According to DFT-PBE, Cs1 Mg1 P1 [P4/nmm, tetragonal] has a formation enthalpy of -0.64 eV/atom.
At the DFT-r2SCAN level, Ba5 O1 Te4 [P4/nmm, tetragonal] shows a density ρ of 5.09 g cm⁻³, a ΔE vs. competing phases of 6 meV per atom and a cohesive energy E$_{c}$ of 4.47 eV/atom.